{"compound": "Ti2ZnAl3", "space_group": "P6_3/mmc", "method": "hybrid DFT (HSE06)", "computed energy band gap [eV]": 0.00}
{"compound": "Cu2Co3Mn3O16", "space_group": "Cm", "method": "r2SCAN+U", "3d-projected electron count per Cu site in the occupied bands": 9.0, "band center ε_3d − E_VBM of occupied Cu states [eV]": -4.37, "3d-projected electron count per Co site in the occupied bands": 6.9, "band center ε_3d − E_VBM of occupied Co states [eV]": -3.34, "3d-projected electron count per Mn site in the occupied bands": 4.8, "band center ε_3d − E_VBM of occupied Mn states [eV]": -3.84}
{"compound": "LaP2", "space_group": "Cc", "method": "HSE06 + spin-orbit coupling", "intrinsic thermopower along the most conductive direction at 600 K [μV/K]": -422, "intrinsic thermopower along the most conductive direction at 900 K [μV/K]": -443, "S (undoped, second-best conducting axis, 600 K) [μV/K]": -564, "S (undoped, second-best conducting axis, 900 K) [μV/K]": -490, "Seebeck coeff. (intrinsic, 3rd most conductive direction, 600 K) [μV/K]": -304, "Seebeck coeff. (intrinsic, 3rd most conductive direction, 900 K) [μV/K]": -409}
{"compound": "NbAg4", "space_group": "I4/m", "method": "hybrid DFT (HSE06)", "remark": "without LO-TO splitting", "highest phonon wavenumber at q = 0 (without LO–TO splitting) [1/cm]": 179}
{"compound": "NaCaMgAlSi4O12", "space_group": "C2", "method": "diffusion Monte Carlo on cohesion (with LDA's fixed nodes)", "DMC atomization energy per atom [eV/atom]": 6.17}
{"compound": "Pt2Bi3", "space_group": "R-3c", "method": "r2SCAN+rVV10", "L* value": 83, "colour parameter a*": 1, "CIELAB yellow-blue coordinate b*": 3, "CIELAB chroma C*": 3}
{"compound": "KErTe2(10-14) slab", "space_group": "R-3m", "system": "top layer Te, then KEr, from the bulk band edges", "method": "r2SCAN+rVV10", "remark": "4f levels left out", "surface ionization energy [eV]": 4.68}
{"compound": "Sr6YAl(BO3)6", "space_group": "R-3", "system": "magnesium at the yttrium position (Mg(Y)), Δμ at the growth limit of lowest defect ΔH_f", "method": "r2SCAN with HSE06 band edges", "remark": "further charges may be stable", "formation energy in the 0 charge state with the Fermi level at the valence band maximum [eV]": 0.80, "formation energy in the -1 charge state with the Fermi level at the valence band maximum [eV]": 2.43}
{"compound": "Sr2LaNbN4", "space_group": "Pmn2_1", "system": "at a temperature of 300 K", "method": "DFT (r2SCAN)", "heat-carrier mean free path (median) [nm]": 59, "median speed of heat-carrying phonons [km s⁻¹]": 2.6, "median τ of heat-carrying phonons [ps]": 20}
{"compound": "TiZnGa", "space_group": "P-6m2", "method": "DFT (r2SCAN)", "compression modulus [GPa]": 124}
{"compound": "ZrS", "space_group": "I4_1md", "method": "DFT (r2SCAN)", "computed direct band gap [eV]": 0.202}
{"compound": "LaMgAlSiN4", "space_group": "I-4", "method": "r2SCAN+U, at the ground state's structure", "estimated energy separation from the Ce³⁺ 5d state to the conduction band minimum [eV]": 0.41}